DFT results

| crystal | space group | method | remark | result |
|---|---|---|---|---|
| SnCuO2 | P4mm, tetragonal | LDA | doubtful: it relaxed to a cell whose proportions differ from the given one's by over 8% | volume of the unit cell (4 atoms) 54.57 Å³ |
| RuBaAs | P4/nmm, tetragonal | HSE06 | - | volume of the unit cell 173.0 Å³; number of atoms in the cell 6 |
| Co3RuSi8 | Cmmm, orthorhombic | GFN1-xTB (tight binding) | - | volume of the unit cell 345.0 Å³; number of atoms in the cell 24 |
| AgPd2Mg3Y3 | P-62m, hexagonal | r²SCAN | - | volume of the unit cell 199.5 Å³; number of atoms in the cell 9 |
| C12H8CdCl2N2 | C2/c, monoclinic | r2SCAN+rVV10 | - | volume of the unit cell (Z = 4) 1165 Å³ |
| cubic perovskite cesium germanium chloride | - | SCAN | - | volume of the unit cell (Z = 1) 144.9 Å³ |
| HCdOF | Pmn2_1, orthorhombic | SevenNet-0 (machine-learned potential) | - | volume of the unit cell 96.85 Å³; number of atoms in the cell 8; volume per atom 12.11 Å³ |
| MgLiNaSe2 | P3m1, trigonal | r²SCAN | - | volume of the unit cell 111.5 Å³; number of formula units Z 1 |
| TlNi5 | Cmmm, orthorhombic | GGA-PBEsol | - | volume of the unit cell 144.7 Å³; number of atoms in the cell 12 |
| Au2VZr5 | P-4m2, tetragonal | r2SCAN+D3(BJ) | not the ground state | volume of the unit cell (Z = 1) 157.7 Å³ |
| MgZnSe2 | P3m1 | PET-OMat-S (machine-learned potential) | - | volume of the unit cell 101.2 Å³; number of formula units Z 1; volume per atom 25.31 Å³ |
| tausonite (strontium titanate) | - | GGA-PBE | - | volume of the unit cell (Z = 1) 61.32 Å³; volume per atom 12.26 Å³ |
| NpPdNaSe3 | P2_1/m, monoclinic | r2SCAN+rVV10 | - | volume of the unit cell 299.4 Å³; number of formula units Z 2 |
| Al3GaP3As | R3m, rhombohedral | MACE-MPA-0 (machine-learned potential) | - | volume of the unit cell (hexagonal axes) 513.1 Å³; number of formula units Z 3; volume per atom 21.38 Å³ |
| LuKSe2 | P-3m1, trigonal | HSE06 | - | volume of the unit cell (4 atoms) 114.2 Å³ |
| NaScAsPO7 | P1 | GGA-PBEsol | - | volume of the unit cell (11 atoms) 137.2 Å³ |
| InTi5 | Amm2, orthorhombic | r²SCAN | - | volume of the unit cell 215.4 Å³; number of atoms in the cell 12 |
| Ti3SnSe3Te5 | P3m1 | rev-vdW-DF2 | - | volume of the unit cell (Z = 1) 317.6 Å³; volume per atom 26.47 Å³ |
| InCd2N | R-3m, rhombohedral | OFR2 | - | volume of the unit cell (hexagonal axes) 222.0 Å³; number of atoms in the cell 12 |
| CrSI | Pmmn, orthorhombic | r²SCAN | - | volume of the unit cell 161.5 Å³; number of formula units Z 2; volume per atom 26.92 Å³ |
| strontium hexafluorogermanate | Fm-3m, cubic | PET-MAD-S 1.6 (machine-learned potential) | - | volume of the unit cell (32 atoms) 597.4 Å³ |
| hexagonal lithium iodate | - | LDA | - | volume of the unit cell 120.8 Å³; number of formula units Z 2 |
| MnNb | R-3m, rhombohedral | GGA-PBE | - | volume of the unit cell (hexagonal axes) 89.49 Å³; number of formula units Z 3 |
| PtPdBa6 | P312, trigonal | r²SCAN | - | volume of the unit cell (Z = 1) 418.5 Å³ |
| Nb3Sb(PO4)6 | R3 | r²SCAN | - | volume of the unit cell (hexagonal axes) 1479 Å³; number of formula units Z 3; volume per atom 14.50 Å³ |
| Mo4W | R-3m, rhombohedral | PET-OMat-S (machine-learned potential) | - | volume of the unit cell (hexagonal axes, 15 atoms) 238.0 Å³ |
| PdPt3GeSi3 | Pm, monoclinic | LDA | - | volume of the unit cell 119.6 Å³; number of formula units Z 1; volume per atom 14.95 Å³ |
| SnAgLa3S7 | P6_3, hexagonal | r2SCAN+rVV10 | - | volume of the unit cell 566.6 Å³; number of formula units Z 2 |
| Ti2O3F2 | C2, monoclinic | r²SCAN | - | volume of the unit cell (Z = 4) 309.7 Å³ |
| zinc tungstate | C2/c, monoclinic | rVV10 | - | volume of the unit cell (24 atoms) 297.5 Å³; volume per atom 12.39 Å³ |
| CdAu2Sr | R-3m, rhombohedral | SCAN | - | volume of the unit cell (hexagonal axes) 295.4 Å³; number of atoms in the cell 12 |
| Ni3Pd3FeMn | C2/m, monoclinic | r²SCAN | - | volume of the unit cell 206.5 Å³; number of formula units Z 2 |